Simulation summary

According to DFT-r2SCAN, cubic Nb3Te [Pm-3n] has a volume per atom of 18.3 Å³ per atom.

At the DFT-HSE06 level, boron replacing carbon (B_{C}) (site 1 of 8) in monoclinic C8NbSi4Zr3 [Pm] (1 out of 16) shows a density of electronic states g(E) within roughly 0.4 eV on either side of the Fermi level of 0.128 states/eV per atom.

At the r2SCAN+rVV10 level, orthorhombic CuGdSrTe3 [Cmcm] shows a Gd NQCC (absolute value) of 32.8 MHz, a highest Gd NQR frequency of 17.0 MHz, a V_zz(Cu) of 0.66 ×10²¹ V/m², an asymmetry parameter of the electric field gradient at Cu of 0.95, a Cu NQCC (absolute value) of 3.50 MHz and a highest Cu NQR frequency of 1.99 MHz.

According to DFT-r2SCAN, Li3BP2O8 [P-1] has an electron Fröhlich coupling constant of 2.61, an e⁻ polaron binding energy of 227 meV, an electron polaron effective mass of 1.0 m0, a Fröhlich α (holes) of 9.78 and a ⟨ħω_LO⟩ of 84 meV.